Crystal, Space group, Method, Result
TiZn3, "P63/mmc, No. 194", DFT-r2SCAN, cell volume 115.3 Å³; number of atoms in the cell 8
CaI6Mg2, "C2/m, No. 12", r2SCAN+D4, cell volume (18 atoms) 669.0 Å³; volume per atom 37.17 Å³
O8PbSi2Sn, "Pmmm, No. 47", MACE-MPA-0 (machine-learned potential), cell volume 128.3 Å³; number of formula units Z 1; volume per atom 10.70 Å³
MgY2Zn4, "C2/m, No. 12", DFT-PBEsol, cell volume (Z = 2) 271.2 Å³
Co2NiAl6, P-3m1, DFT-PBE, cell volume 136.4 Å³; number of formula units Z 1
rutile iridium(IV) oxide, -, DFT (LDA), cell volume 61.58 Å³; number of atoms in the cell 6
BaNiC, P3, DFT-r2SCAN, cell volume 1268 Å³; number of formula units Z 18
monoclinic argentic oxide, -, DFT-r2SCAN, cell volume (8 atoms) 108.2 Å³
Al10TiW, "P312, No. 149", HISS, cell volume (Z = 1) 184.9 Å³
AlAsBiGa, "I212121, No. 24", DFT-PBEsol, cell volume (16 atoms) 430.7 Å³
Mg2MoN4W, "P-6m2, No. 187", AM05, cell volume 77.61 Å³; number of formula units Z 1; volume per atom 9.701 Å³
C15 Co2Nb, "Fd-3m, No. 227", MACE-MPA-0 (machine-learned potential), cell volume 306.3 Å³; number of formula units Z 8; volume per atom 12.76 Å³
Br4FeLi, "I-4, No. 82", DFT-r2SCAN, cell volume (12 atoms) 379.3 Å³
SSc2Y, "R-3m, No. 166", SCAN, "cell volume (hexagonal axes, Z = 3) 287.2 Å³; volume per atom 23.94 Å³"
GeSb2O6, P-31m, DFT (LDA), cell volume (Z = 1) 116.8 Å³
AsTe5Zr4, "C2/m, No. 12", r2SCAN+rVV10, cell volume 544.6 Å³; number of formula units Z 2